compound & space group & system & functional & remark & result \\
\hline
Cs$_{3}$Bi & #225 & p-type carriers & r2SCAN+SOC & The undoped crystal's own electrons and holes change the coefficient by 10 μV/K or more up to 10¹⁸ per cm³ at 600 K and up to 10¹⁹ at 900 K, and the second set's often at heavier doping and lower temperature too. Those values, of which some even have their sign reversed, hang on the gap, and on giving electrons and holes the same relaxation time. r2SCAN usually makes a gap too narrow. HSE06 gives these bands a gap of 0.54 eV & thermoelectric power at 600 K and a carrier density of 1e+18 cm⁻³ 592 μV K⁻¹; thermoelectric power at 600 K and a carrier density of 1e+19 cm⁻³ 445 μV K⁻¹; thermoelectric power at 600 K and a carrier density of 1e+20 cm⁻³ 253 μV K⁻¹; thermoelectric power at 600 K and a carrier density of 1e+21 cm⁻³ 92 μV K⁻¹ \\
1:2 ordered perovskite Ba$_{3}$CaTa$_{2}$O$_{9}$ & - & p-type carriers & r2SCAN+SOC & - & thermoelectric power at 600 K and a carrier density of 1e+18 cm⁻³ 814 μV K⁻¹; thermoelectric power at 600 K and a carrier density of 1e+19 cm⁻³ 616 μV K⁻¹; thermoelectric power at 600 K and a carrier density of 1e+20 cm⁻³ 417 μV K⁻¹; thermoelectric power at 600 K and a carrier density of 1e+21 cm⁻³ 219 μV K⁻¹ \\
SiAs$_{4}$Te$_{7}$ & #164 & conduction-band electrons & HSE06+SOC & - & thermoelectric power at 600 K and a carrier density of 1e+20 cm⁻³ -189 μV K⁻¹ \\
pyrochlore Tb$_{2}$Ti$_{2}$O$_{7}$ & - & conduction-band electrons & HSE06 & - & thermoelectric power at 600 K and a carrier density of 1e+18 cm⁻³ -693 μV K⁻¹; thermoelectric power at 600 K and a carrier density of 1e+19 cm⁻³ -495 μV K⁻¹; thermoelectric power at 600 K and a carrier density of 1e+20 cm⁻³ -306 μV K⁻¹; thermoelectric power at 600 K and a carrier density of 1e+21 cm⁻³ -162 μV K⁻¹ \\
Sr$_{2}$Hf$_{7}$O$_{16}$ & #148 & p-type carriers & r2SCAN+SOC & - & thermoelectric power at 600 K and a carrier density of 1e+18 cm⁻³ 739 μV K⁻¹; thermoelectric power at 600 K and a carrier density of 1e+19 cm⁻³ 541 μV K⁻¹; thermoelectric power at 600 K and a carrier density of 1e+20 cm⁻³ 343 μV K⁻¹; thermoelectric power at 600 K and a carrier density of 1e+21 cm⁻³ 156 μV K⁻¹ \\
C$_{4}$H$_{12}$F$_{2}$Ga$_{2}$N$_{2}$O$_{8}$P$_{2}$ & #2 & conduction-band electrons & r2SCAN+SOC & - & thermoelectric power at 600 K and a carrier density of 1e+18 cm⁻³ -544 μV K⁻¹; thermoelectric power at 600 K and a carrier density of 1e+19 cm⁻³ -348 μV K⁻¹; thermoelectric power at 600 K and a carrier density of 1e+20 cm⁻³ -164 μV K⁻¹; thermoelectric power at 600 K and a carrier density of 1e+21 cm⁻³ -41 μV K⁻¹ \\
SrPdTeO$_{6}$ & #149 & conduction-band electrons & HSE06+SOC & - & thermoelectric power at 600 K and a carrier density of 1e+18 cm⁻³ -772 μV K⁻¹; thermoelectric power at 600 K and a carrier density of 1e+19 cm⁻³ -574 μV K⁻¹; thermoelectric power at 600 K and a carrier density of 1e+20 cm⁻³ -376 μV K⁻¹; thermoelectric power at 600 K and a carrier density of 1e+21 cm⁻³ -185 μV K⁻¹ \\
CdSe & P63mc & electrons & HSE06+SOC & - & thermoelectric power at 600 K and a carrier density of 1e+18 cm⁻³ -309 μV K⁻¹; thermoelectric power at 600 K and a carrier density of 1e+19 cm⁻³ -135 μV K⁻¹ \\
BaAl$_{4}$Sb$_{2}$O$_{12}$ & #87 & conduction-band electrons & HSE06+SOC & - & thermoelectric power at 600 K and a carrier density of 1e+18 cm⁻³ -479 μV K⁻¹; thermoelectric power at 600 K and a carrier density of 1e+19 cm⁻³ -284 μV K⁻¹; thermoelectric power at 600 K and a carrier density of 1e+20 cm⁻³ -114 μV K⁻¹ \\
SnSe3 & P21/m & electrons & HSE06+SOC & - & thermoelectric power at 600 K and a carrier density of 1e+18 cm⁻³ 20 μV K⁻¹; thermoelectric power at 600 K and a carrier density of 1e+19 cm⁻³ 19 μV K⁻¹; thermoelectric power at 600 K and a carrier density of 1e+20 cm⁻³ 13 μV K⁻¹; thermoelectric power at 600 K and a carrier density of 1e+21 cm⁻³ -53 μV K⁻¹ \\
Na2Sn(OH)6 & R-3 & electrons & HSE06+SOC & - & thermoelectric power at 600 K and a carrier density of 1e+18 cm⁻³ -481 μV K⁻¹; thermoelectric power at 600 K and a carrier density of 1e+19 cm⁻³ -286 μV K⁻¹; thermoelectric power at 600 K and a carrier density of 1e+20 cm⁻³ -115 μV K⁻¹ \\
(NH4)2SrFe(CN)6·2H2O & C2/c & hole carriers & HSE06+SOC & The holes are so heavy that they may hop rather than move in bands, which the calculation assumes & thermoelectric power at 600 K and a carrier density of 1e+18 cm⁻³ 797 μV K⁻¹; thermoelectric power at 600 K and a carrier density of 1e+19 cm⁻³ 599 μV K⁻¹; thermoelectric power at 600 K and a carrier density of 1e+20 cm⁻³ 400 μV K⁻¹; thermoelectric power at 600 K and a carrier density of 1e+21 cm⁻³ 204 μV K⁻¹ \\
KCN & Pmmn & holes & r2SCAN+SOC & - & thermoelectric power at 600 K and a carrier density of 1e+18 cm⁻³ 774 μV K⁻¹; thermoelectric power at 600 K and a carrier density of 1e+19 cm⁻³ 575 μV K⁻¹; thermoelectric power at 600 K and a carrier density of 1e+20 cm⁻³ 378 μV K⁻¹; thermoelectric power at 600 K and a carrier density of 1e+21 cm⁻³ 195 μV K⁻¹ \\
SrP$_{3}$ & #12 & p-type carriers & r2SCAN+SOC & The undoped crystal's own electrons and holes change the coefficient by 10 μV/K or more up to 10¹⁹ per cm³ at 300 K, up to 10²⁰ at 600 K and up to 10²⁰ at 900 K, and the second set's often at heavier doping and lower temperature too. Those values hang on the gap, and on giving electrons and holes the same relaxation time. r2SCAN can close a real gap. HSE06 gives these bands a gap of 0.31 eV & thermoelectric power at 600 K and a carrier density of 1e+18 cm⁻³ 35 μV K⁻¹; thermoelectric power at 600 K and a carrier density of 1e+19 cm⁻³ 93 μV K⁻¹; thermoelectric power at 600 K and a carrier density of 1e+20 cm⁻³ 146 μV K⁻¹; thermoelectric power at 600 K and a carrier density of 1e+21 cm⁻³ 31 μV K⁻¹ \\
HgAsP & R3m & holes & r2SCAN+SOC & The undoped crystal's own electrons and holes change the coefficient by 10 μV/K or more up to 10¹⁸ per cm³ at 600 K and up to 10¹⁹ at 900 K, and the second set's often at heavier doping and lower temperature too. Those values, of which some even have their sign reversed, hang on the gap, and on giving electrons and holes the same relaxation time. r2SCAN usually makes a gap too narrow. HSE06 gives these bands a gap of 0.70 eV & thermoelectric power at 600 K and a carrier density of 1e+18 cm⁻³ 283 μV K⁻¹; thermoelectric power at 600 K and a carrier density of 1e+19 cm⁻³ 394 μV K⁻¹; thermoelectric power at 600 K and a carrier density of 1e+20 cm⁻³ 204 μV K⁻¹; thermoelectric power at 600 K and a carrier density of 1e+21 cm⁻³ 49 μV K⁻¹ \\
AgSbF$_{6}$ & #206 & p-type carriers & r2SCAN+SOC & The holes are so heavy that they may hop rather than move in bands, which the calculation assumes & thermoelectric power at 600 K and a carrier density of 1e+18 cm⁻³ 836 μV K⁻¹; thermoelectric power at 600 K and a carrier density of 1e+19 cm⁻³ 638 μV K⁻¹; thermoelectric power at 600 K and a carrier density of 1e+20 cm⁻³ 440 μV K⁻¹; thermoelectric power at 600 K and a carrier density of 1e+21 cm⁻³ 241 μV K⁻¹ \\
C$_{18}$H$_{24}$CdN$_{10}$O$_{6}$ & #2 & conduction-band electrons & HSE06+SOC & The electrons are so heavy that they may hop rather than move in bands, which the calculation assumes & thermoelectric power at 600 K and a carrier density of 1e+18 cm⁻³ -766 μV K⁻¹; thermoelectric power at 600 K and a carrier density of 1e+19 cm⁻³ -568 μV K⁻¹; thermoelectric power at 600 K and a carrier density of 1e+20 cm⁻³ -369 μV K⁻¹; thermoelectric power at 600 K and a carrier density of 1e+21 cm⁻³ -163 μV K⁻¹ \\
Hf3PN6 & Cmc21 & holes & HSE06+SOC & - & thermoelectric power at 600 K and a carrier density of 1e+18 cm⁻³ 6 μV K⁻¹; thermoelectric power at 600 K and a carrier density of 1e+19 cm⁻³ 6 μV K⁻¹; thermoelectric power at 600 K and a carrier density of 1e+20 cm⁻³ 5 μV K⁻¹; thermoelectric power at 600 K and a carrier density of 1e+21 cm⁻³ -2 μV K⁻¹ \\
ZnO & F-43m & holes & HSE06+SOC & - & thermoelectric power at 600 K and a carrier density of 1e+18 cm⁻³ 756 μV K⁻¹; thermoelectric power at 600 K and a carrier density of 1e+19 cm⁻³ 558 μV K⁻¹; thermoelectric power at 600 K and a carrier density of 1e+20 cm⁻³ 360 μV K⁻¹; thermoelectric power at 600 K and a carrier density of 1e+21 cm⁻³ 174 μV K⁻¹ \\
Ga$_{2}$Al$_{4}$O$_{9}$ & #165 & conduction-band electrons & r2SCAN+SOC & - & thermoelectric power at 600 K and a carrier density of 1e+18 cm⁻³ -459 μV K⁻¹; thermoelectric power at 600 K and a carrier density of 1e+19 cm⁻³ -265 μV K⁻¹; thermoelectric power at 600 K and a carrier density of 1e+20 cm⁻³ -103 μV K⁻¹ \\
ordered Ga$_{0.75}$Al$_{0.25}$P & #121 & p-type carriers & HSE06+SOC & - & thermoelectric power at 600 K and a carrier density of 1e+18 cm⁻³ 635 μV K⁻¹; thermoelectric power at 600 K and a carrier density of 1e+19 cm⁻³ 438 μV K⁻¹; thermoelectric power at 600 K and a carrier density of 1e+20 cm⁻³ 247 μV K⁻¹; thermoelectric power at 600 K and a carrier density of 1e+21 cm⁻³ 88 μV K⁻¹ \\
LaAg$_{3}$S$_{3}$ & #148 & conduction-band electrons & r2SCAN+SOC & - & thermoelectric power at 600 K and a carrier density of 1e+18 cm⁻³ -426 μV K⁻¹; thermoelectric power at 600 K and a carrier density of 1e+19 cm⁻³ -235 μV K⁻¹; thermoelectric power at 600 K and a carrier density of 1e+20 cm⁻³ -85 μV K⁻¹ \\
Zn4Se3S & P-43m & electrons & HSE06+SOC & - & thermoelectric power at 600 K and a carrier density of 1e+18 cm⁻³ -344 μV K⁻¹; thermoelectric power at 600 K and a carrier density of 1e+19 cm⁻³ -162 μV K⁻¹; thermoelectric power at 600 K and a carrier density of 1e+20 cm⁻³ -49 μV K⁻¹ \\
As$_{2}$Se$_{2}$S & #160 & p-type carriers & r2SCAN+SOC & The undoped crystal's own electrons and holes change the coefficient by 10 μV/K or more up to 10¹⁸ per cm³ at 600 K and up to 10¹⁹ at 900 K, and the second set's often at heavier doping and lower temperature too. Those values hang on the gap, and on giving electrons and holes the same relaxation time. r2SCAN usually makes a gap too narrow. HSE06 gives these bands a gap of 0.97 eV & thermoelectric power at 600 K and a carrier density of 1e+18 cm⁻³ 666 μV K⁻¹; thermoelectric power at 600 K and a carrier density of 1e+19 cm⁻³ 493 μV K⁻¹; thermoelectric power at 600 K and a carrier density of 1e+20 cm⁻³ 299 μV K⁻¹; thermoelectric power at 600 K and a carrier density of 1e+21 cm⁻³ 122 μV K⁻¹ \\